With r2SCAN meta-GGA, we obtain for cubic In$_4$LaY (No. 216) a real part of the relative permittivity at 633 nm of -2.3 and an imaginary part of the relative permittivity at 633 nm of 34.
With HSE06 hybrid DFT, we obtain for tetragonal As$_4$Pt$_4$Ti$_3$ (No. 121) a calculated bandgap energy of 1.39 eV.
With r²SCAN+U, we obtain for rhombohedral Cr$_2$O$_6$ScV (No. 146) a m$_n$* parallel to the (001) plane of 6.8 mₑ and an electron mass parallel to the c-axis of 27 mₑ.
Calculations on a random solid solution of Sn$_{0.857}$W$_{0.143}$S$_2$ (No. 164) with r²SCAN+rVV10 yield an average nearest-neighbor distance d(Sn–S) of 2.58 Å and an average nearest-neighbor distance d(W–S) of 2.45 Å.
With r2SCAN meta-GGA, we obtain for tetragonal AgLi$_8$ (No. 139) a net magnetization of 0.00 μ_B/atom.
With optB88-vdW, we obtain for trigonal CdI$_6$InTl (No. 149) a ΔE$_f$ of -0.85 eV/atom.
With r²SCAN+rVV10, we obtain for rhombohedral Ce$_3$NaRb$_3$Se$_8$ (No. 166) an occupied Se 4p band center relative to the valence band maximum of -1.40 eV.
With HSE06 hybrid DFT, we obtain for the Si$_{P}$ defect in monoclinic Ca$_3$Ge$_2$P$_4$ (No. 14) (4e (0.49, 0.2, 0.77)) a charge-state transition level (0/-) referenced to the VBM of 0.46 eV and a charge-state transition level (0/-) under the CBM of 0.91 eV.
With r²SCAN+rVV10, we obtain for tetragonal Br$_5$Cs$_2$STa (No. 107) a bulk modulus of 16 GPa.
Calculations on Sr2BiInO6 (P21/c) with r2SCAN meta-GGA yield a bulk modulus of 134 GPa.
With r²SCAN+D4, we obtain for monoclinic BiSb$_2$Se$_2$ (No. 12) an interlayer slip barrier per unit area of 1.38 meV/Å^2.
With SevenNet-l3i5 (machine-learned potential), we obtain for tetragonal Al$_2$AuCuSe$_4$ (No. 82) a c$_{44}$ of 22.37 GPa, a Poisson's ratio ν$_H$ in the Hill approximation of 0.368, a longitudinal wave speed c$_L$ in a polycrystal of 3.923 km/s, a v$_t$ (polycrystal) of 1.792 km/s and a Θ$_D$ (elastic) of 209.8 K.
Calculations on Hg3ZnS2Se2 (Cmm2) (-2% uniaxial strain along [100]) with PET-OMat-S+D3(BJ) (machine-learned potential) yield a V/N of 25.7 Å³ per atom.
Calculations on tetragonal Br$_5$ClNbRb$_2$ (No. 107) with r²SCAN+rVV10 yield an unsigned quadrupole coupling constant (QCC) of Nb of 68.2 MHz, a highest-frequency Nb NQR line of 11.4 MHz, an EFG V$_{zz}$ (Cl) of 5.03 ×10²¹ V/m², a quadrupole asymmetry parameter for chlorine of 0.00, an unsigned quadrupole coupling constant (QCC) of Cl of 9.94 MHz and a highest-frequency Cl NQR line of 4.97 MHz.
With HLE17, we obtain for the neutral V$_{Ge}$ defect (site 1 of 2) in monoclinic Ge$_3$O$_8$Ti (No. 10) (calculated in a cell of 48 atoms) (remark: doubtful: the moment doesn't fit the electron count, so bands are partly filled on this k-mesh) a total spin magnetic moment of the cell of 3.889 Bohr magnetons and a maximum spin magnetic moment on a single atom of 0.748 Bohr magnetons.
With r2SCAN meta-GGA, we obtain for tetragonal Al$_3$As$_2$N (No. 119) (12 GPa) (remark: without LO-TO splitting) a highest Γ-point phonon frequency of 587 1/cm.
With HSE06 hybrid DFT, we obtain for cubic Fr$_2$I$_6$InLu (No. 225) a calculated bandgap energy of 3.02 eV.
With r2SCAN meta-GGA, we obtain for orthorhombic Ga$_2$Os$_5$Ta$_2$ (No. 63) a bulk modulus of 297 GPa.
With mBJ, we obtain for monoclinic ordered ZnSe$_{0.2}$Te$_{0.8}$ (No. 8) a harmonic average of the effective mass of holes over crystal directions of 0.350 mₑ.
With r2SCAN meta-GGA, we obtain for SnCd4S2Te3 (R3m) a ΔE$_f$ of -0.49 eV/atom.
Calculations on cubic AlFe$_2$Hf (No. 221) with TM yield a DOS within ~0.4 eV of E$_F$ of 1.129 states/eV per atom and a maximum spin magnetic moment on a single atom of 0.068 Bohr magnetons.
Calculations on the (10-1) surface of P4O7Se (P21/c) with r²SCAN+rVV10 yield an E$_{surf}$ of 0.12 J/m^2.
Calculations on tetragonal Ag$_4$Cu$_3$ (No. 139) with r2SCAN meta-GGA yield a Fermi-level density of states of 0.27 per eV per atom.
With r2SCAN meta-GGA, we obtain for CaLaRh4In2 (P-6m2) an ε″ (interband, 0.5 eV) of 81, an ε″ (interband, 0.75 eV) of 45, an ε″ (interband, 1 eV) of 44, an ε″ (interband, 1.25 eV) of 30, an ε″ (interband, 1.5 eV) of 24 and an ε″ (interband, 2 eV) of 19.